Simulation summary

DFT-r2SCAN run on monoclinic ordered Hf0.5Ti0.5O2 [#13], evaluated at temperature T = 600 K finished: frequency below which heat is carried (50%) = 84 cm-1, frequency below which heat is carried (90%) = 491 cm-1
r²SCAN+U run on AgCoPO4 [P-1], at 300 K finished: frequency below which heat is carried (50%) = 82 cm-1, frequency below which heat is carried (90%) = 277 cm-1
DFT-r2SCAN run on tetragonal beryllium gallium aluminum selenide (BeGaAlSe4) [#82], evaluated at temperature T = 600 K finished: frequency below which heat is carried (50%) = 46 cm-1, frequency below which heat is carried (90%) = 107 cm-1
DFT-r2SCAN run on tetragonal ScGeNbO6 [#102], evaluated at temperature T = 600 K finished: frequency below which heat is carried (50%) = 94 cm-1, frequency below which heat is carried (90%) = 270 cm-1
r²SCAN+rVV10 run on orthorhombic silver bismuth indium sulfide (Ag2BiInS4) [#31], evaluated at temperature T = 300 K finished: frequency below which heat is carried (50%) = 22 cm-1, frequency below which heat is carried (90%) = 162 cm-1
DFT-r2SCAN run on cubic LiZrNiGa intermetallic [#216], evaluated at temperature T = 300 K finished: frequency below which heat is carried (50%) = 118 cm-1, frequency below which heat is carried (90%) = 171 cm-1